When GeHf2O6 (space group C222) is calculated with PBE, the volume of the conventional unit cell (18 atoms) is 403.4 Å³.
When gallium sesquisulfide (space group P-3m1) is calculated with PET-OMat-S+D3(BJ) (machine-learned potential), the volume of the conventional unit cell is 93.59 Å³ and the number of formula units Z is 1.
We ran PET-OMAD-S (machine-learned potential) on ZnTaSb2 (space group R3m) and found that its volume of the conventional unit cell (hexagonal axes) is 346.0 Å³, its number of formula units Z is 3 and its volume per atom is 28.84 Å³.
When Hg3ZnSe4 (space group I-42m) is calculated with HSE06, the volume of the conventional unit cell is 443.9 Å³ and the number of atoms in the cell is 16.
We ran PBEsol on InB3AsPSb2 (space group P1) and found that its volume of the conventional unit cell is 144.6 Å³ and its number of formula units Z is 1.
We ran r²SCAN+rVV10 on Rb3NaMg6Sn2O12 (space group C2/m) and found that its volume of the conventional unit cell (48 atoms) is 575.0 Å³ and its volume per atom is 11.98 Å³.
We ran r2SCAN on TiRh2In (space group Fm-3m) and found that its volume of the conventional unit cell (Z = 4) is 248.3 Å³.
When Ni2CuS6 (space group C2/m) is calculated with HSE06+D3(BJ), the volume of the conventional unit cell (18 atoms) is 283.0 Å³ and the volume per atom is 15.72 Å³.
When K3FeO3 (space group C2/m) is calculated with r²SCAN+rVV10, the volume of the conventional unit cell (Z = 4) is 485.8 Å³ and the volume per atom is 17.35 Å³.
We ran PBE on Sr2Pt5Cd5 (space group P-6m2) and found that its volume of the conventional unit cell is 259.4 Å³ and its number of atoms in the cell is 12.
We ran PBE on Ta2Se5 (space group Pmm2) and found that its volume of the conventional unit cell (Z = 2) is 372.4 Å³.
We ran r2SCAN on Ba2Ir2In3 (space group C2/m) and found that its volume of the conventional unit cell is 367.8 Å³ and its number of formula units Z is 2.